DFT results

- Ni3Cu6Sn2Bi in P3m1: SevenNet-l3i5 (machine-learned potential) formation energy 0.06 eV per atom
- LiTaO3 in R3m: DFT-r2SCAN shear modulus 55.2 GPa, Young's modulus 150 GPa, Poisson ratio 0.35, density 6.38 g/cm³, hydrostatic bulk modulus 170 GPa, universal anisotropy index 0.86 [experimental value: LiTaO3 (3m, R3c): density = 7.45 g/cm³ (single crystal); LiTaO3 (R3c): Young's modulus = 200 GPa (approximate value); LiTaO3 (trigonal, R3c): shear modulus = 92.02 GPa (298 K, Hill average of measured adiabatic single-crystal elastic constants), Poisson's ratio = 0.207 (298 K, Hill average of single-crystal elastic constants), bulk modulus = 126.36 GPa (298 K, adiabatic, Hill average of single-crystal elastic constants)]
- Nb2Rh5Pt5 in No. 12: DFT-r2SCAN mean Bader charge (Nb) 1.65 e, mean Bader charge (Rh) -0.11 e, mean Bader charge (Pt) -0.55 e
- Y4FeZn3 in No. 123: PET-OMat-S (machine-learned potential) volume 22.1 Å³ per atom